First-principles data

Crystal, Symmetry, Theory, Result
Au4Pt3Ca2, Fmmm, r2SCAN, cell volume V (Z = 4) 682.2 Å³
SiGe2C, P-4m2, LDA, volume of the conventional unit cell (4 atoms) 62.79 Å³
SnSr2BaN, P4/mmm, LDA, unit cell volume 140.2 Å³; number of formula units Z 1
In5AlAs3Bi3, P3m1, r2SCAN, volume of the conventional unit cell 387.4 Å³; number of formula units Z 1